Calculated properties

r²SCAN+U predicts that Cs8Mn5F24 (space group P4/mmm, tetragonal) has a total magnetization per formula unit of 3.00 μB.

DFT (r2SCAN) gives BiOsSe (space group P21/c, monoclinic) a total magnetization per formula unit of 0.00 μB.